Simulation summary

formula  functional  remark  result
a-Ti17.5Al10.5Hf7O64.9  r2SCAN+rVV10  a learned potential made the glass  Born effective charge averaged over Al atoms 3.19 e; Born effective charge averaged over Hf atoms 5.16 e; Born effective charge averaged over O atoms -2.38 e; Born effective charge averaged over Ti atoms 4.87 e
amorphous Ti74Hf19Ba7 oxide  r2SCAN+rVV10  a learned potential made the glass  Born effective charge averaged over Ba atoms 2.98 e; Born effective charge averaged over Hf atoms 5.37 e; Born effective charge averaged over O atoms -2.58 e; Born effective charge averaged over Ti atoms 5.06 e
a-Si–B–Al–Ba–O–N (25.8 at.% Si, 6.4 at.% B, 3.4 at.% Al, 2.3 at.% Ba, 49.1 at.% O and 13 at.% N)  r2SCAN+rVV10  a learned potential made the glass  Born effective charge averaged over Al atoms 2.63 e; Born effective charge averaged over B atoms 2.04 e; Born effective charge averaged over Ba atoms 2.64 e; Born effective charge averaged over N atoms -1.98 e; Born effective charge averaged over O atoms -1.71 e; Born effective charge averaged over Si atoms 3.18 e